Simulation summary

When TlAgAlF7 in Imma is calculated with r2SCAN+rVV10, the unit cell volume (Z = 4) is 628.4 Å³. We ran DFT (PBEsol) on Si7 Sn3 in I4̄m2 and found that its unit cell volume is 475.3 Å³ and its number of formula units Z is 2. When VCu3 in Pm-3m is calculated with DFT (r2SCAN), the conventional cell volume (Z = 1) is 50.38 Å³. When KFeF₃ (potassium trifluoroferrate(II)) in C2/m is calculated with DFT (r2SCAN), the volume of the conventional unit cell (Z = 8) is 570.4 Å³. We ran SevenNet-0+D3(BJ) (machine-learned potential) on As1 B1 Ga1 N1 in P6̄m2 (remark: doubtful: it relaxed to a cell whose proportions differ from the given one's by over 8%) and found that its volume of the unit cell (4 atoms) is 60.86 Å³ and its volume per atom is 15.21 Å³. When Al3 Pd1 Ta1 Ti1 in Amm2 is calculated with DFT (LDA), the unit cell volume is 180.3 Å³ and the number of atoms in the cell is 12. When Mo3 Ta2 V1 in P4/mmm is calculated with PET-OMat-S (machine-learned potential), the unit-cell volume (6 atoms) is 96.59 Å³. We ran DFT (r2SCAN) on B4 Si1 W4 in Immm and found that its cell volume V (18 atoms) is 189.4 Å³. When zinc-blende indium monophosphide in F4̄3m is calculated with AM05, the cell volume (Z = 4) is 206.5 Å³. We ran revTPSS on Ge2 Si4 Ti2 V1 in C222 and found that its volume of the conventional unit cell (Z = 2) is 246.8 Å³. When C3 Hf3 N2 Nb1 Zr1 in Imm2 is calculated with DFT (r2SCAN), the unit cell volume is 239.5 Å³ and the number of formula units Z is 2. We ran DFT (LDA) on Al4 Cu1 Mo1 in I4/mmm and found that its unit-cell volume (12 atoms) is 202.6 Å³. We ran r2SCAN+U on Co1 Ir2 Ni1 O6 in Pmn2₁ and found that its conventional cell volume (Z = 2) is 207.4 Å³. When B1 rubidium hydride is calculated with PBE+D3(BJ), the unit cell volume is 208.9 Å³ and the number of atoms in the cell is 8. When S6 Sc1 Ta3 in R32 is calculated with hybrid DFT (HSE06), the conventional cell volume (hexagonal axes, Z = 3) is 566.4 Å³ and the volume per atom is 18.88 Å³. We ran DFT (r2SCAN) on Ge4 N8 Nb1 W1 in Pmma and found that its volume of the conventional unit cell (Z = 2) is 325.4 Å³.